{"formula": "Mg3Pd4In2", "sg": "P-3m1", "xc": "PET-MAD-S 1.6 (machine-learned potential)", "lowest optical phonon at the zone centre (negative if imaginary) [cm⁻¹]": 51.98}
{"formula": "Ti7MoN8(110) surface", "sg": "Fm-3m", "case": "terminated by a half-occupied layer of Ti4N4 over Ti3MoN4", "xc": "r2SCAN", "tensile surface stress averaged over directions [N/m]": 1.1}
{"formula": "Ga5AlP3As3", "sg": "P3m1", "xc": "PBEsol", "calculated smallest direct gap [eV]": 0.865}
{"formula": "Ba2Zr6PCl17", "sg": "I4/m", "xc": "r2SCAN+rVV10", "volume [Å³ per atom]": 25}
{"formula": "Sc3Al", "sg": "Pm-3m", "xc": "PBEsol", "density of states within about 0.4 eV of the Fermi level [states/eV per atom]": 1.270}
{"formula": "FeNiRh2", "sg": "I-4m2", "xc": "r2SCAN", "net moment [μB per atom]": 1.3}
{"formula": "CaCrF6", "sg": "R-3", "xc": "HSE06", "remark": "doubtful: it relaxed to a cell whose proportions differ from the given one's by over 8%", "calculated band gap [eV]": 3.2}
{"formula": "CoGaCrO4", "sg": "P4_122", "xc": "r2SCAN+U", "volume [Å³ per atom]": 10}